[r2SCAN+rVV10] orthorhombic Ba2BiGeS5 (space group No. 36): electric field gradient (EFG) Vzz at bismuth nuclei = -32.3 ×10²¹ V/m², bismuth electric field gradient (EFG) asymmetry parameter = 0.08, size of the Bi NMR quadrupolar coupling CQ = 330 MHz, max. NQR freq. (Bi) = 55.0 MHz, electric field gradient (EFG) Vzz at germanium nuclei = -7.72 ×10²¹ V/m², germanium electric field gradient (EFG) asymmetry parameter = 0.40
[r²SCAN] Ca4CuZn3 (space group Pmm2): electric field gradient (EFG) Vzz at copper nuclei = -3.16 ×10²¹ V/m², copper electric field gradient (EFG) asymmetry parameter = 0.65, size of the Cu NMR quadrupolar coupling CQ = 16.8 MHz, max. NQR freq. (Cu) = 8.98 MHz
[DD-RSH-CAM] orthorhombic LaMg2NbN4 (space group No. 31), carbon atom occupying a nitrogen lattice site (C_N), site 2a at 0 0.14 0.53 (remark: further charges may be stable): (3+/0) thermodynamic transition level above the valence band edge = 1.53 eV, (3+/0) thermodynamic transition level below the conduction band edge = 2.43 eV, (0/−) thermodynamic transition level above the valence band edge = 1.75 eV, (0/−) thermodynamic transition level below the conduction band edge = 2.21 eV
[HSE] tetragonal Ag2InAuSn2 (space group No. 115) (remark: without LO-TO splitting): highest phonon wavenumber at q = 0 (without LO–TO splitting) = 153 1/cm
[a photodiode's simulation (drift-diffusion, with HSE06's gap and AMSET on r2SCAN's bands)] pseudowollastonite-type strontium metagermanate (remark: for evenly absorbed light, since the calculation absorbs none): photodiode cut-off frequency = 0.40 GHz, J_sat = 121.7 A/cm²
[HSE] Bi12Ge0.667Sn0.333O20 (space group I23), random alloy: computed band gap = 3.58 eV
[r2SCAN + spin-orbit coupling] tetragonal Ba5Au2O8 (space group No. 139): σa/τ (undoped, 900 K) = 0.00031 ×10¹⁸ per Ω m s, intrinsic c-axis conductivity normalised by the relaxation time τ at 900 K = 0.00012 ×10¹⁸ per Ω m s
[r²SCAN] MoCo (space group P4/mmm), -1% biaxial strain in the (001) plane (remark: without LO-TO splitting): highest phonon wavenumber at q = 0 (without LO–TO splitting) = 243 1/cm
[r²SCAN] triclinic Mg2CuAs2O8(001) surface (space group No. 2), 6.2 Å film: largest atomic spin magnetic moment = 0.687 μB
[GGA-PBEsol] Ti2FePt (space group P4/mmm) (remark: without LO-TO splitting): highest phonon wavenumber at q = 0 (without LO–TO splitting) = 330 1/cm
[r2SCAN+U shifted to the HSE06 gap] triclinic Na2Co(SeO4)2 (space group No. 2): static refractive index n(0) = 1.69, high-frequency dielectric constant = 2.85, optical constant n at 589 nm = 1.71, long-wavelength birefringence = 0.104, birefringence value (Δn) at λ = 589 nm = 0.110, Abbe number (νd) = 44
[r2SCAN + spin-orbit coupling] Cs4AsF (space group C2/c): Eg (r2SCAN+SOC) = 0.18 eV